First-principles data

Within r2SCAN, Ba2Pd3AuSn4 intermetallic (No. 115) is found to have a Sn 5s orbital occupancy per atom of 1.6, a Sn 5s-band center vs. E_F (occupied states) of -7.30 eV, a Sn 5p orbital occupancy per atom of 3.0 and a Sn 5p-band center vs. E_F (occupied states) of -2.57 eV.
the calcium lanthanum yttrium arsenide CaLaY2As4 (No. 10) was studied in r²SCAN+rVV10, where its As 4p orbital occupancy per atom equals 4.1 and its As 4p-band center vs. E_F (occupied states) equals -1.32 eV.
Within r²SCAN+rVV10, the lanthanum silver telluride La4AgTe3 (No. 13) is found to have a Te 5s orbital occupancy per atom of 1.6, a Te 5s-band center vs. E_F (occupied states) of -12.04 eV, a Te 5p orbital occupancy per atom of 4.3 and a Te 5p-band center vs. E_F (occupied states) of -3.80 eV.
Within r2SCAN, the radium strontium oxide RaSr2O3 (No. 164) is found to have an O 2p orbital occupancy per atom of 5.4 and an oxygen 2p band centre (filled states only, valence band top at zero) of -0.71 eV.